Simulation summary

| Crystal | Space group | System | Functional | Remark | Result |
|---|---|---|---|---|---|
| rhombohedral barium titanate | - | Ni_i center | r2SCAN with HSE06 band edges | further charges may be stable | 300 K emission peak width (FWHM) for capture of a VBM hole by the +1 charge state 0.72 eV |
| SrAu4Ga | Cmcm | - | r2SCAN meta-GGA | - | imaginary part of the interband dielectric function at 3 eV 5.2; imaginary part of the interband dielectric function at 5 eV 4.8 |
| NbMoRuC | P-6m2 | - | r2SCAN meta-GGA | - | ρab (phonon-limited, 300 K) 38.32 μΩ cm; phonon contribution to the c-axis resistivity at room temperature 64.48 μΩ cm; electron-phonon coupling constant λ 0.814; electron mean free path λ (300 K) 2.415 nm |
| Li2FeO3 | C2/m | - | HSE06 hybrid DFT | - | size of the largest magnetic moment inside any iron atomic sphere 3.24 Bohr magnetons |